Calculated properties

At the r2SCAN meta-GGA level, cubic Cu3Au3Nb2Se8 in No. 215 shows a total magnetic moment per formula unit of 0.00 μB. At the r2SCAN meta-GGA level, orthorhombic RbBrCl2 in No. 66 shows a magnetic moment of 0.00 μB per formula unit. At the HSE06 hybrid DFT level, cubic Ba2ReNiO6 in No. 225 shows a total spin moment of 3.0 μB per formula unit. At the r2SCAN meta-GGA level, trigonal LuScTe2 in No. 164 shows a magnetic moment of 0.00 μB per formula unit. According to DFT (PBE), LiNiO2 in C2/m (remark: other calculations of this phase find no net moment) has a magnetic moment of 1.0 μB per formula unit. At the DFT (PBE) level, alabandite (MnS) shows a net moment per formula unit of 5.0 μB. At the r2SCAN+rVV10 level, SnRu15C64O64 in C2/m shows a magnetic moment of 0.00 μB/formula unit. According to r2SCAN meta-GGA, orthorhombic FeAl6 in No. 63 has a magnetic moment of 0.00 μB per formula unit. According to PBEsol+SOC, tetragonal GdCu2P2 in No. 139 (remark: another spin order may be lower) has a net magnetic moment of 6.83 μB per formula unit. At the r2SCAN+rVV10 level, triclinic Mn2F7 in No. 2 shows a total magnetic moment of 0.00 μB per formula unit. According to r2SCAN meta-GGA, tetragonal Cd3Cr8GeS16 in No. 115 has a magnetic moment of 24.00 μB per formula unit. At the r2SCAN meta-GGA level, trigonal Ni2Co5Pt3 in No. 156 (remark: another spin order may be lower) shows a magnetic moment of 11.65 μB per formula unit. According to revPBE+D3, A15 V3Ga in No. 223 has a total magnetic moment of 0.5 μB/formula unit. At the r2SCAN+rVV10 level, orthorhombic NiCuCd2Zn2 in No. 38 shows a total magnetic moment of 0.00 μB per formula unit. At the r2SCAN meta-GGA level, ThNb2O6 in C2/m shows a magnetic moment per formula unit of 0.00 μB. At the DFT (PBEsol) level, tetragonal Cs2IrClBr5 in No. 107 (remark: another spin order may be lower) shows a total magnetic moment of 0.99 μB/formula unit. At the r2SCAN meta-GGA level, orthorhombic CsTlF4 in No. 38 shows a total magnetization per formula unit of 0.00 Bohr magnetons. At the r2SCAN+rVV10 level, tetragonal Zn2GeSiAs4 in No. 82 shows a magnetic moment of 0.00 μB per formula unit. According to r2SCAN0, Ba7Ca8SnO16 in Pmc21 has a total spin moment of 0.00 μB/formula unit. At the r2SCAN meta-GGA level, tetragonal TiTaRhIr in No. 119 shows a total magnetization per formula unit of 0.00 Bohr magnetons. At the HSE06 hybrid DFT level, orthorhombic TiWMoCo in No. 44 (remark: another spin order may be lower) shows a total spin moment per formula unit of 1.54 μB. According to r2SCAN+rVV10, zinc-blende AgCl has a magnetic moment of 0.00 μB/formula unit. At the r2SCAN meta-GGA level, tetragonal Fe8Ir in No. 139 shows a magnetic moment per formula unit of 22.49 μB. According to rSCAN, LaRu2FeO6 in R3 (remark: another spin order may be lower) has a magnetic moment of 4.85 μB/formula unit.